DFT results

## thallium(I) hexafluoroantimonate (TlSbF₆) [No. 148]
r²SCAN+rVV10 results
highest AO figure of merit for longitudinal acoustic waves: 21.08 10⁻¹⁵ s³/kg
highest value of the Brillouin figure n⁷p²/(ρv): 192.5 10⁻⁹ m² s/kg
pressure derivative of the average refractive index (dn/dP): 22.02 10⁻³ per GPa
maximum stress-optic constant C: 13.7 per TPa

## BiIn₃S₆ [No. 11]
r²SCAN+rVV10 results
highest AO figure of merit for longitudinal acoustic waves: 645.80 10⁻¹⁵ s³/kg
highest value of the Brillouin figure n⁷p²/(ρv): 3763.6 10⁻⁹ m² s/kg
pressure derivative of the average refractive index (dn/dP): 70.75 10⁻³ per GPa
maximum stress-optic constant C: 58.53 per TPa

## Ca₁₀(PO₄)₆S [No. 147]
r2SCAN results
highest AO figure of merit for longitudinal acoustic waves: 0.45 10⁻¹⁵ s³/kg
highest value of the Brillouin figure n⁷p²/(ρv): 38.9 10⁻⁹ m² s/kg
pressure derivative of the average refractive index (dn/dP): 3.16 10⁻³ per GPa
maximum stress-optic constant C: 1.72 per TPa

## ordered CuBSe₁.₅S₀.₅ [No. 5]
r²SCAN+rVV10 results
highest AO figure of merit for longitudinal acoustic waves: 10.11 10⁻¹⁵ s³/kg
highest value of the Brillouin figure n⁷p²/(ρv): 434 10⁻⁹ m² s/kg
pressure derivative of the average refractive index (dn/dP): 0.55 10⁻³ per GPa
maximum stress-optic constant C: 24.11 per TPa

## Tl2AlF5 [P4/mmm]
r²SCAN+rVV10 results
highest AO figure of merit for longitudinal acoustic waves: 15.30 10⁻¹⁵ s³/kg
highest value of the Brillouin figure n⁷p²/(ρv): 118.1 10⁻⁹ m² s/kg
pressure derivative of the average refractive index (dn/dP): 15.86 10⁻³ per GPa
maximum stress-optic constant C: 10.32 per TPa